First-principles data

Task: estimate the r²SCAN result for KNi2Se2 (I4/mmm) (under an applied pressure of 8 GPa).
Answer: ρλ product along [001] 27.18 10⁻¹⁶ Ω m²

Q: What does r²SCAN give for LaZrZn2Sb2 (P-3m1)?
A: The ρλ product along [001] is 19.88 10⁻¹⁶ Ω m².

Task: estimate the r²SCAN result for Ru2InSn (P4/mmm).
Answer: ρλ product along [001] 12.31 10⁻¹⁶ Ω m²

Task: estimate the PBEsol result for YCu2Ge2 (I4/mmm).
Answer: ρλ product along [001] 14.81 10⁻¹⁶ Ω m²

Q: What does PBEsol give for ZrNi2Si2 (I4/mmm)?
A: The ρλ product along [001] is 7.119 10⁻¹⁶ Ω m².

Task: estimate the PBEsol result for BaSrAg2Zn2 (P-3m1).
Answer: ρλ product along [001] 29.55 10⁻¹⁶ Ω m², Poisson's ratio from the Hill-averaged bulk and shear moduli 0.359, polycrystalline P-wave velocity 2.920 km s⁻¹, transverse elastic wave velocity in the polycrystal 1.370 km s⁻¹ and elastic Debye temperature θ_D 154.6 K

Q: What does r²SCAN give for BaRh2Cu (R-3m) (remark: doubtful: two programs disagree under PBEsol)?
A: The ρλ product along [001] is 457.6 10⁻¹⁶ Ω m².

Q: What does r²SCAN give for LaRh2AsP (I4mm)?
A: The ρλ product along [001] is 12.03 10⁻¹⁶ Ω m².

Task: estimate the r²SCAN result for scandium disilicide (ScSi2) (I41/amd) (in the YSi2 lattice).
Answer: ρλ product along [001] 10.28 10⁻¹⁶ Ω m²